Calculated properties

Within PBEsol, Ti5Rh4Pt (P4/mmm) is found to have a single-crystal elastic constant C33 of 279.7 GPa, a single-crystal elastic constant C44 of 60.38 GPa, a Poisson's ratio νH in the Hill approximation of 0.380, a vL (polycrystal) of 5.393 km s⁻¹, an isotropic aggregate VS of 2.369 km s⁻¹ and an elastic Debye temperature θD of 326.1 K.